Computed values

Within r2SCAN meta-GGA, Zr2GeTe [R3m, rhombohedral] is found to have a unit cell volume (hexagonal axes, Z = 3) of 272.0 Å³. Within r2SCAN meta-GGA, ScTe3 [Cmcm] is found to have a unit cell volume of 461.9 Å³ and a number of atoms in the cell of 16. Within r2SCAN meta-GGA, Co2Ge3 [C2/c, monoclinic] is found to have a unit cell volume (Z = 4) of 293.0 Å³. Within r2SCAN meta-GGA, Ba3Rh5In [R-3m] is found to have a unit cell volume (hexagonal axes) of 1153 Å³ and a number of atoms in the cell of 54. Within r2SCAN meta-GGA, Sn3SeTe2 [Immm] is found to have a unit cell volume of 366.8 Å³ and a number of formula units Z of 2. Within DFT (PBEsol), Zr4C3P [R-3m] is found to have a unit cell volume (hexagonal axes, 24 atoms) of 335.2 Å³ and a volume per atom of 13.97 Å³. KFeF3 [P4/mmm, tetragonal] was studied in optB88-vdW, where its unit cell volume equals 69.48 Å³ and its number of formula units Z equals 1. Within DFT (PBEsol), FeAuBi3 [P21/m] is found to have a unit cell volume of 241.1 Å³ and a number of formula units Z of 2.